Simulation summary

Crystal  Theory  Remark  Result
I4/mcm Ta2Ni(211) on an I4/mmm Ba2PbO4(001) substrate  r2SCAN+rVV10  this method failed a lab check: work of separation  work of separation per unit area 3.11 J/m²
P-3m1 La2O3(0001) on I41/a SrWO4(112)  r2SCAN+rVV10  -  work of separation per unit area 1.19 J/m²; shortest interatomic distance across the interface 2.15 Å; interfacial dipole energy -0.717 eV